r2SCAN shifted to the HSE06 gap run on Li6CaBr8 (space group Fm-3m, No. 225) finished: long-wavelength refractive index = 1.81, electronic dielectric constant = 3.28, n(589 nm) = 1.85, Abbe number = 36, E_onset (direct absorption, α = 1/μm) = 6.00 eV, calculated onset energy in excess of the band gap Eg = 0.01 eV
r2SCAN shifted to the HSE06 gap run on GdCuO3 (space group R-3c, No. 167) finished: long-wavelength refractive index = 3.09, electronic dielectric constant = 9.53, n(589 nm) = 4.02, Δn (long-wavelength limit) = 0.117, birefringence at 589 nm = 0.232, E_onset (direct absorption, α = 1/μm) = 2.36 eV
r2SCAN+rVV10 shifted to the HSE06 gap run on Cs2Cu2PaS4 (space group C2/m) finished: long-wavelength refractive index = 2.62, electronic dielectric constant = 6.84, n(589 nm) = 1.93, Δn (long-wavelength limit) = 0.635, birefringence at 589 nm = 1.268, E_onset (direct absorption, α = 1/μm) = 1.63 eV
r2SCAN shifted to the HSE06 gap run on KSn(SO4)F (space group P-1, No. 2) finished: long-wavelength refractive index = 1.68, electronic dielectric constant = 2.84, n(589 nm) = 1.71, Δn (long-wavelength limit) = 0.033, birefringence at 589 nm = 0.038, Abbe number = 32
r2SCAN shifted to the HSE06 gap + spin-orbit coupling run on Fr3ICl2 (space group P-3m1, No. 164) finished: long-wavelength refractive index = 1.67, electronic dielectric constant = 2.80, n(589 nm) = 1.70, Δn (long-wavelength limit) = 0.009, birefringence at 589 nm = 0.010, Abbe number = 33
r2SCAN+rVV10 shifted to the HSE06 gap run on C11H9F2NO2 (space group P-1, No. 2) finished: long-wavelength refractive index = 1.80, electronic dielectric constant = 3.24, n(589 nm) = 1.88, Δn (long-wavelength limit) = 0.557, birefringence at 589 nm = 0.684, Abbe number = 12
r2SCAN+U shifted to the HSE06 gap run on CsSnMoF6 (space group Imma, No. 74) finished: long-wavelength refractive index = 1.68, electronic dielectric constant = 2.83, n(589 nm) = 1.72, Δn (long-wavelength limit) = 0.036, birefringence at 589 nm = 0.046, Abbe number = 22
r2SCAN+U shifted to the HSE06 gap run on MnHfF6 (space group R-3, No. 148) finished: long-wavelength refractive index = 1.45, electronic dielectric constant = 2.10, n(589 nm) = 1.46, Δn (long-wavelength limit) = 0.002, birefringence at 589 nm = 0.002, Abbe number = 74
r2SCAN shifted to the HSE06 gap run on Cu2MgO4 (space group Pbcm, No. 57) finished: long-wavelength refractive index = 2.82, electronic dielectric constant = 7.92, n(589 nm) = 3.48, Δn (long-wavelength limit) = 0.738, birefringence at 589 nm = 1.232, E_onset (direct absorption, α = 1/μm) = 2.12 eV
r2SCAN shifted to the HSE06 gap run on Ca3Al2TiO8 (space group P21, No. 4) finished: long-wavelength refractive index = 1.90, electronic dielectric constant = 3.60, n(589 nm) = 1.93, Δn (long-wavelength limit) = 0.031, birefringence at 589 nm = 0.034, Abbe number = 35
r2SCAN+U shifted to the HSE06 gap run on MnBO3 (space group P-1, No. 2) finished: long-wavelength refractive index = 2.57, electronic dielectric constant = 6.63, n(589 nm) = 1.97, Δn (long-wavelength limit) = 0.322, birefringence at 589 nm = 1.214, E_onset (direct absorption, α = 1/μm) = 1.30 eV
r2SCAN+rVV10 shifted to the HSE06 gap run on antifluorite rubidium monoxide finished: long-wavelength refractive index = 1.79, electronic dielectric constant = 3.20, n(589 nm) = 1.86, Abbe number = 14, E_onset (direct absorption, α = 1/μm) = 3.50 eV, calculated onset energy in excess of the band gap Eg = 0.72 eV